Calculated properties

Formula & Space group & Theory & Result \\
\hline
BN & P-6m2 & GFN1-xTB (tight binding) & conventional cell volume (Z = 2) 37.04 Å³; volume per atom 9.260 Å³ \\
In$_{4}$S$_{3}$Se$_{3}$ & No. 10 & r2SCAN+D3(BJ) & unit-cell volume 243.0 Å³; number of formula units Z 1; volume per atom 24.30 Å³ \\
Hf$_{4}$ZrC$_{5}$ (hafnium zirconium carbide) & No. 87 & DFT-r2SCAN & unit cell volume (20 atoms) 252.2 Å³; volume per atom 12.61 Å³ \\
tetragonal BaCaO2 & P4/mmm & rigid-ion Morse (force field) & cell volume V 69.88 Å³; number of formula units Z 1 \\
Li3GaO3 & Pm-3m & r2SCAN+rVV10 & cell volume 63.07 Å³; number of formula units Z 1 \\
TiPtSi (titanium platinum silicide) & No. 216 & DFT-PBEsol & cell volume (12 atoms) 199.0 Å³; volume per atom 16.59 Å³ \\
Heusler Co$_{2}$TiSn & - & r2SCAN+D3 & cell volume V (Z = 4) 218.6 Å³ \\
Al$_{5}$In$_{2}$GaSb$_{4}$As$_{4}$ & No. 1 & SevenNet-l3i5+D3(BJ) (machine-learned potential) & unit cell volume (16 atoms) 439.8 Å³; volume per atom 27.49 Å³ \\